Simulation summary

According to r2SCAN, orthorhombic YMo2Fe10 [#71] has a unit cell volume of 354.9 Å³, a number of formula units Z of 2 and a volume per atom of 13.65 Å³.

At the PBEsol level, orthorhombic Al3As2Sb [#44] shows a unit cell volume of 297.6 Å³ and a number of formula units Z of 2.

At the PBEsol level, CdHg3ZnSe5 [Imm2] shows a unit cell volume (20 atoms) of 545.9 Å³ and a volume per atom of 27.30 Å³.

At the r²SCAN+D3(BJ) level, CsNaF2 [P4/mmm] shows a unit cell volume of 87.32 Å³ and a number of formula units Z of 1.

According to r²SCAN50, tetragonal LiAlSe2 [#115] has a unit cell volume of 88.93 Å³ and a number of atoms in the cell of 4.

According to r²SCAN+U, monoclinic CaMnO(AsO4) [#15] has a unit cell volume (32 atoms) of 385.0 Å³.

According to SevenNet-0 (machine-learned potential), ScGa2In3N6 [C2/m] has a unit cell volume (Z = 2) of 284.6 Å³ and a volume per atom of 11.86 Å³.

At the optB88-vdW level, tetragonal BeLi2SnS4 [#82] shows a unit cell volume of 317.3 Å³ and a number of atoms in the cell of 16.

According to r²SCAN+rVV10, YAlAs2 [P4/mmm] has a unit cell volume (4 atoms) of 88.60 Å³.

At the r²SCAN+D3(BJ) level, Cl [Cmce] shows a unit cell volume of 208.0 Å³ and a number of atoms in the cell of 8.

According to PBE, orthorhombic HfWO5 [#31] has a unit cell volume of 203.4 Å³ and a number of atoms in the cell of 14.

According to PET-OMAD-S+D3(BJ) (machine-learned potential), hexagonal KSnSb [#186] has a unit cell volume of 200.4 Å³, a number of atoms in the cell of 6 and a volume per atom of 33.40 Å³.

At the r²SCAN+SOC level, Ta3W5 [I-4m2] shows a unit cell volume of 264.5 Å³ and a number of formula units Z of 2.

According to PBEsol, trigonal ordered CdSe0.375Te0.625 [#156] has a unit cell volume of 509.5 Å³, a number of atoms in the cell of 16 and a volume per atom of 31.84 Å³.

According to PET-MAD-S 1.6 (machine-learned potential), cubic K2NaZnF6 [#225] has a unit cell volume (40 atoms) of 556.6 Å³.

According to MACE-MPA-0 (machine-learned potential), tetragonal MnIr4 [#87] (remark: not the ground state) has a unit cell volume of 140.5 Å³ and a number of formula units Z of 2.